Within DFT-r2SCAN, the (1 1 0) face of triclinic TiCsSeS₂ (#2) (3.4-Å-thick slab) is found to have a surface electron affinity χ of 3.28 eV.